DFT results

## Tl2CrI6O18 [No. 148]
r2SCAN meta-GGA results
remark: another spin order may be lower
magnetic moment: 2.00 μB per formula unit